DFT results

IrTe<sub>2</sub>Br (R3m) was studied in r2SCAN+rVV10, where its unit cell volume (hexagonal axes) equals 361.2 Å³ and its number of atoms in the cell equals 12.
Hf<sub>3</sub>TaBi<sub>2</sub>P<sub>2</sub> (P3m1) was studied in HSE06 hybrid DFT, where its unit cell volume equals 165.0 Å³ and its number of atoms in the cell equals 8.
ZrTiSi (P-62m) was studied in r2SCAN-L, where its conventional cell volume equals 157.9 Å³, its number of formula units Z equals 3 and its volume per atom equals 17.55 Å³.
Within EAM (force field), Co2PtCu8 (C2/m) is found to have a volume of the unit cell (Z = 2) of 255.4 Å³ and a volume per atom of 11.61 Å³.
TaTiO4 (Cmmm) was studied in PET-OMat-S (machine-learned potential), where its unit cell volume (Z = 2) equals 137.5 Å³.
Within r2SCAN meta-GGA, Sr2CaP2 (Pnma) is found to have a cell volume of 580.0 Å³ and a number of formula units Z of 4.
Within r2SCAN meta-GGA, Sr<sub>2</sub>SnH<sub>8</sub> (C2/m) is found to have a volume of the conventional unit cell (22 atoms) of 322.6 Å³.
Within r2SCAN meta-GGA, ScMo<sub>2</sub>GaB<sub>4</sub> (P-6m2) is found to have a conventional cell volume of 87.12 Å³, a number of atoms in the cell of 8 and a volume per atom of 10.89 Å³.
Within SevenNet-0+D3(BJ) (machine-learned potential), antiperovskite Ca<sub>3</sub>SnO is found to have a cell volume V (5 atoms) of 109.0 Å³.
Within r2SCAN meta-GGA, Sc<sub>8</sub>Al (I4/mmm) is found to have a conventional cell volume (Z = 2) of 428.4 Å³.
Within DFT-LDA, zinc-blende CdS (F-43m) is found to have a unit cell volume of 192.7 Å³, a number of formula units Z of 4 and a volume per atom of 24.09 Å³.
BaO (P63/mmc) was studied in DFT (PBEsol), where its cell volume equals 96.44 Å³, its number of formula units Z equals 2 and its volume per atom equals 24.11 Å³.
strontium magnesium tungstate (Fm-3m) was studied in PET-MAD-S 1.6 (machine-learned potential), where its unit cell volume (40 atoms) equals 494.9 Å³.
Pd<sub>3</sub>CuH<sub>2</sub> (R-3m) was studied in r2SCAN meta-GGA, where its conventional cell volume (hexagonal axes, Z = 3) equals 185.0 Å³.
Within r2SCAN meta-GGA, Ti<sub>4</sub>Ir<sub>3</sub>Pd (Pmma) is found to have a cell volume V of 240.6 Å³ and a number of formula units Z of 2.
Within r2SCAN meta-GGA, WI<sub>2</sub>Cl<sub>2</sub> (Cmmm) is found to have a unit cell volume of 315.4 Å³, a number of atoms in the cell of 10 and a volume per atom of 31.54 Å³.